Calculated properties

Compound & Space group & Case & Method & Extinction ratio of the wire-grid polariser at a wavelength of 248 nm [dB] & WGP transmittance at 248 nm [%] \\
\hline
rhombohedral magnesium iridium oxide Mg$_3$IrO$_6$ & R$\bar{3}$ & gap: own, wavelength: 248, period: 100, width: 30, height: 150 & Meep, on r2SCAN & 5.2 & 77 \\
trigonal copper cobalt aluminum oxide Cu$_3$Co$_2$AlO$_6$ & P$\bar{3}$m1 & - & Meep, on r2SCAN+U with the gap of HSE06 & 65.2 & 41 \\